Simulation summary

| Formula | Space group | Case | Method | Result |
|---|---|---|---|---|
| Cs$_3$Dy$_2$ScTe$_6$ | C2/m | - | r2SCAN+rVV10 | electron effective mass m* 0.52 m_e |
| Hf$_2$Co$_4$Ga$_3$(010) surface | C2/m | 8.6 Å thin film | r2SCAN | surface formation energy 1.80 J m⁻² |
| barium monosilicide(110) surface | Cmcm | terminated by Ba over Si | r2SCAN | surface formation energy 0.86 J m⁻² |
| epsilon-lutetium sesquisulfide | - | - | r2SCAN | rms vibrational amplitude of lutetium in the c direction at 298 K 0.087 Å; 298 K rms displacement ⟨u_⊥c²⟩^(1/2) of lutetium atoms 0.086 Å; rms vibrational amplitude of sulfur in the c direction at 298 K 0.096 Å; 298 K rms displacement ⟨u_⊥c²⟩^(1/2) of sulfur atoms 0.092 Å |
| 2H-WSe2 | P63/mmc | O on Se's site next to P on Se's site | HSE06 | spin magnetic moment in the 0 charge state 1 Bohr magnetons; spin magnetic moment in the -1 charge state 0 Bohr magnetons |
| Rb$_2$KTlI$_4$ | P2/m | - | r2SCAN+rVV10 | formation energy -1.45 eV/atom |
| GeAs2O4 | P21/c | - | r2SCAN | electron density-of-states effective mass 2.2 m_e; effective density of states for electrons at T = 300 K 8e+19 per cm³; energy of the next conduction band above the lowest one 0.00 eV; effective mass of a hole (m*$_h$) 2.1 m_e; hole density-of-states effective mass 4.3 m_e; effective density of states at the valence band edge at 300 K 2.2e+20 per cm³ |
| Cu$_2$Si$_2$AsP$_3$ | C2 | calculated at 300 K | r2SCAN | frequency at 50% cumulative lattice thermal conductivity 50 cm-1; frequency at 90% cumulative lattice thermal conductivity 113 cm-1 |
| CoZn$_2$ | P$\bar{3}$m1 | - | HSE06 | frequency of the lowest Γ-point optical mode (negative values denote imaginary frequencies) 85.82 cm-1 |
| RbScO$_2$ | P6$_3$/mmc | - | an optimally tuned hybrid (PBE-based) | tuned fraction of short-range exact exchange 25.8 %; second central moment of the Wannier function used in the tuning procedure 1.37 Å² |
| Na$_2$Cu$_4$S$_3$ | C2/m | - | HSE06+SOC | Seebeck coefficient along the maximum-conductivity direction at zero doping and T = 600 K 565 μV/K; Seebeck coefficient along the maximum-conductivity direction at zero doping and T = 900 K 453 μV/K; Seebeck coefficient S of the undoped material at 600 K along the axis of second-highest conductivity -562 μV/K; Seebeck coefficient S of the undoped material at 900 K along the axis of second-highest conductivity -424 μV/K; 600 K undoped thermopower along the axis of third-highest σ -562 μV/K; 900 K undoped thermopower along the axis of third-highest σ -401 μV/K |
| AcV$_3$(BO$_3$)$_4$ | R3 | - | r2SCAN+U | electron density-of-states effective mass 20 m_e; effective density of states for electrons at T = 300 K 2.3e+21 per cm³; energy separation to the next conduction band of the same spin 0.00 eV; separation between the spin-up and spin-down conduction band minima 1.18 eV; effective mass of a hole (m*$_h$) 15 m_e; hole density-of-states effective mass 13 m_e |
| Ruddlesden-Popper SrLa$_2$Al$_2$O$_7$ | - | - | G0W0@r2SCAN (with r2SCAN's spin-orbit coupling added) | smallest direct bandgap in single-shot GW (G₀W₀) with spin–orbit effects 5.66 eV; calculated difference between the direct and fundamental band gaps (G0W0+SOC) 0.27 eV |
| NaBC | P6$_3$/mmc | - | SevenNet-0 (machine-learned potential) | formation energy -0.09 eV/atom |
| Cs$_2$Cd$_3$Cl$_8$ | C2/m | - | r2SCAN+rVV10 | mean Cs Bader volume 38.3 Å^3; mean Cd Bader volume 16.0 Å^3; mean Cl Bader volume 32.3 Å^3 |
| Ni$_5$GeO$_4$(BO$_3$)$_2$ | C2/c | - | r2SCAN+U | maximum on-site magnetic moment 1.69 Bohr magnetons; magnetization 0.00 T; energy of the lowest non-ferromagnetic order relative to the ferromagnetic state -27 meV per magnetic atom |
| NiAu$_2$ | I4/mmm | - | r2SCAN | R at λ = 450 nm 56 %; R at λ = 550 nm 63 %; R at λ = 633 nm 67 %; R at λ = 650 nm 68 % |
| Rb2LiGaSb2 | Ibam | - | r2SCAN+rVV10 | first-neighbor distance r(Ga–Sb) 2.74 Å; first-neighbor distance r(Li–Sb) 2.94 Å; first-neighbor distance r(Rb–Sb) 3.58 Å |
| HfPd2Cu | I4/mmm | - | LDA (VWN) | calculated bandgap 0.00 eV |
| WReS$_4$ | P$\bar{1}$ | - | TM | N(E) within ~0.4 eV of E$_F$ 0.305 states/eV per atom |
| Ruddlesden–Popper La$_4$Co$_3$O$_{10}$(10$\bar{1}$) surface | P2$_1$/c | terminated by half a plane of Co over O | r2SCAN | vertical relaxation of surface cobalt (negative towards the centre of the slab) -0.27 Å |
| NbAgCs₂Se₄ | Fddd | - | r2SCAN+rVV10 | first-neighbor distance r(Nb–Se) 2.42 Å; first-neighbor distance r(Ag–Se) 2.63 Å; first-neighbor distance r(Cs–Se) 3.62 Å |
| Na$_3$WO$_3$F$_3$ | R3 | - | HSE06 | formation energy -2.57 eV/atom |
| ordered In$_{0.25}$Ga$_{0.75}$N(010) surface | Cm | terminated by InGa$_3$N$_4$ over InGa$_3$N$_4$ | r2SCAN | surface formation energy 1.65 J m⁻² |